r²SCAN gives gamma-Sn$_2$Bi$_2$O$_7$ a conventional cell volume of 1204 Å³ and a number of atoms in the cell of 88. r2SCAN+rVV10 predicts that orthorhombic BiBeLi in Pnma has a unit cell volume of 227.4 Å³ and a number of atoms in the cell of 12.